First-principles data

| compound | symmetry | case | functional | remark | result |
|---|---|---|---|---|---|
| hexagonal Y3AlVS7 | P63, no. 173 | - | r²SCAN and HSE06 | - | strongest infrared line wavenumber 259 cm⁻¹; intensity of the strongest IR band 1131 km/mol; infrared intensity sum 5717 km/mol; highest LO frequency of the IR-active modes 501 cm⁻¹ |
| GeSi11C12 | P-4m2 | (101) surface | DFT (r2SCAN) | may be polar | E_surf 3.38 J m-2 |
| trigonal HfReS2Te2 | P3m1, no. 156 | - | rVV10 | - | lowest zone-center optical phonon frequency (negative if imaginary) 20.47 cm⁻¹ |
| Mn2RuGe | F-43m | - | DFT (r2SCAN) | - | wavelength at the reflectance minimum 740 nm; R_min at the reflectivity dip 47 % |
| Hf2Fe2Ir4CoNi3Ga4 | Fmm2 | - | BLYP | - | net magnetic moment μ 0.37 μB/atom |
| CoSbTe | P2/m | - | DFT (r2SCAN) | - | net magnetic moment μ 0.07 μB/atom |
| Sc3Sb2Se | Immm | - | hybrid DFT (HSE06) | - | density of electronic states g(E) within roughly 0.2 eV on either side of the Fermi level 0.288 states/eV per atom; G_H 46.99 GPa; Young's modulus (Voigt–Reuss–Hill average) 117.0 GPa; ν (Hill average) 0.245; polycrystalline longitudinal sound velocity 5.084 km s⁻¹; v_t (polycrystal) 2.956 km s⁻¹ |
| ZnFeTi(PO4)3 | R3c | - | r²SCAN+U | - | V_zz(Ti) 0.31 ×10²¹ V/m²; titanium electric field gradient (EFG) asymmetry parameter 0.00; magnitude of the Ti quadrupole coupling constant 1.84 MHz; highest NQR transition frequency for Ti 0.393 MHz; V_zz(P) 1.89 ×10²¹ V/m²; phosphorus electric field gradient (EFG) asymmetry parameter 0.67 |
| cubic FeN | F-43m, no. 216 | for T = 300 K | DFT (r2SCAN) | These force constants put the top of the spectrum at 581 cm⁻¹, where frozen waves give 616, so the fit is doubtful | lattice thermal conductivity 150 W m⁻¹ K⁻¹; monoisotopic lattice thermal conductivity 150 W m⁻¹ K⁻¹; lattice thermal conductivity κ_L for 100 nm grains 38 W m⁻¹ K⁻¹; thermal diffusivity α (lattice only) 51 mm²/s; volumetric specific heat at constant volume 2.87 MJ/(m³ K); heat-capacity-weighted anharmonic phonon linewidth as a percentage of frequency 0.26 |
| monoclinic BaWN3 | P21/c, no. 14 | - | r²SCAN shifted to the HSE06 gap | - | n(0) 2.69; optical dielectric constant 7.25; refractive index at 589 nm 3.18; birefringence Δn at long wavelengths 0.469; double refraction for 589 nm light 1.179; photon energy at which the direct absorption coefficient reaches 1 μm⁻¹ 2.35 eV |
| rhombohedral Zn4TeSe3 | R3m, no. 160 | - | HSE06+SOC | - | intrinsic σ/τ at 900 K 0.0016 ×10¹⁸ per Ω m s |
| orthorhombic YbPd | Pnma, no. 62 | - | DFT (r2SCAN) | - | average Bader volume of Yb 17.1 Å3; average Bader volume of Pd 27.0 Å3 |
| zinc-blende AlAs | F-43m | Be on Al's site next to a vacancy of Al | DFT (r2SCAN) | Be_Al–v_Al can rearrange into a lower defect | charge-state transition level (3-/2-) referenced to the VBM 1.14 eV; charge-state transition level (4-/3-) referenced to the VBM 1.85 eV |
| monoclinic C6H6O2S | P21/c, no. 14 | - | r²SCAN+rVV10 | - | energy above hull (E_hull) 239 meV/atom; cohesive energy 4.83 eV atom⁻¹; ρ 1.57 g/cm3 |
| Ti6CuP2 | P-62m | - | DFT (r2SCAN) | - | elastic stiffness constant C11 290 GPa; elastic stiffness constant C12 102 GPa; elastic stiffness constant C13 97.8 GPa; elastic stiffness constant C33 229 GPa; elastic stiffness constant C44 104 GPa |
| (NH4)2TcCl6 | Fm-3m | - | r²SCAN+rVV10 shifted to the HSE06 gap | - | photon energy at which the direct absorption coefficient reaches 10 μm⁻¹ 3.50 eV; optical absorption coefficient for vertical transitions at a wavelength of 589 nm 0.00 per μm; ideal solar conversion efficiency of a 0.5 micron thick PV cell without phonon-assisted absorption 1.1 % |
| trigonal Ti3S4Te2 | P3m1, no. 156 | - | DFT (LDA) | - | density of electronic states g(E) within roughly 0.2 eV on either side of the Fermi level 0.391 states/eV per atom |
| In2GaN3 | P-3m1 | -0.75% uniaxial strain along [0001] | DFT (r2SCAN) | - | lowest zone-center optical phonon frequency (negative if imaginary) 86.87 cm⁻¹; average lattice thermal conductivity at 300 K 4.593 W m⁻¹ K⁻¹; κ_ph(300 K) perpendicular to the c axis 4.437 W m⁻¹ K⁻¹; κ_ph ∥ c at 300 K 4.906 W m⁻¹ K⁻¹; isotropic average of the lattice thermal conductivity tensor at 300 K in the absence of isotopic disorder 4.599 W m⁻¹ K⁻¹ |
| LaMg2ZnP3 | P63/mmc | - | DFT (r2SCAN) | - | electron effective mass 0.51 m_e |
| trigonal La2CI2 | P-3m1, no. 164 | - | rev-vdW-DF2 | - | theoretical lowest direct band-gap energy E_dir 0.303 eV |
| cubic ScSe (100) on top of β-Mo2N (001) | - | - | r²SCAN+rVV10 | - | work of separation 1.58 J m-2; shortest film–substrate distance 2.30 Å; contact potential difference Φ(ScSe) − Φ(Mo2N) -0.57 eV |
| rhombohedral Ni7(TeO3)6Cl2 | R-3, no. 148 | - | hybrid DFT (HSE06) | - | theoretical band gap 4.32 eV |
| orthorhombic HgSnSe | Cmme, no. 67 | - | DFT-PBEsol | - | formation energy -0.28 eV atom⁻¹ |
| rhombohedral Ca3Cu7MgZn | R3m, no. 160 | - | DFT-PBEsol | - | mean atomic volume 16.5 Å³/atom |
| HfNbCN | R3m | - | DFT (r2SCAN) | - | Nb–C nearest-neighbor distance 2.22 Å; Hf–C nearest-neighbor distance 2.25 Å; Hf–N nearest-neighbor distance 2.28 Å |
| monoclinic RaPb5S6 | C2/m, no. 12 | - | r²SCAN+rVV10 | - | average Bader volume of Ra 29.6 Å3; average Bader volume of Pb 25.2 Å3; average Bader volume of S 29.6 Å3 |
| tetragonal Ca2VPt3Si4 | P-4m2, no. 115 | - | DFT (r2SCAN) | - | Drude plasma frequency 2.06 eV; v_F,rms 2.45 ×10⁵ m/s; ρ_0 × λ 30.6 ×10⁻¹⁶ Ω m²; ħω_p,min 1.31 eV; ω_p,max 2.35 eV; resistivity scaling figure of merit ρλ for the best axis 23.8 ×10⁻¹⁶ Ω m² |
| rhombohedral InGa2AlO6 | R-3, no. 148 | - | G0W0+BSE | - | n at 589 nm including e–h interaction 1.954 |
| MgCl2 | - | 2D sheet, ε_biax = +0.5% in plane | DFT (LDA) | - | electron effective mass 0.38 m_e |
| K2CdUTe4 | P2/m | - | r²SCAN+rVV10 | - | Cd–Te nearest-neighbor distance 3.02 Å; U–Te nearest-neighbor distance 3.07 Å; K–Te nearest-neighbor distance 3.42 Å |
| monoclinic BaSi7N10 | Pc, no. 7 | V_Ba^0 center, Ba-rich | DFT (r2SCAN) | - | E_f 8.58 eV |
| ZrBe2 | P6/mmm | dilute La solute | DFT (r2SCAN) | it replaces Zr; with a chemical potential of 0.0 eV for the replaced atom | impurity solution energy relative to its pure element 2.01 eV |